Compound, Symmetry, Theory, "κ_L along a at 300 K (HSE06, BTE) [W/(m K)]", "Lattice contribution to the thermal conductivity along b at 300 K (Boltzmann transport, HSE06 hybrid functional) [W/(m K)]", "κ_L along c at 300 K (HSE06, phonon BTE) [W/(m K)]", "Phonon mean-free-path at a normalised accumulated thermal conductivity of 0.5 at 300 K (Peierls–Boltzmann equation, HSE06) [nm]", Average lattice thermal conductivity without isotope scattering at 300 K from the Boltzmann transport equation using HSE06 [W/(m K)], Four-phonon scattering rate normalized to the total rate for heat-carrying phonons at 300 K (BTE at the HSE06 level) [%], experiment
Te2O5, C2/c, HSE, 5.17, 2.97, 7.58, 35.4, 5.57, 6.7, -
perovskite SnCaO₃, -, HSE, 6.33, 6.98, 6.78, 39.3, 6.76, 12.9, "thermal conductivity = 0.0302 W/(cm K) (317.9 K, specimen density 5.08 g/cm3, 0.57% water absorption, second run), thermal conductivity = 0.0333 W/(cm K) (338.6 K, specimen density 5.08 g/cm3, 0.57% water absorption)"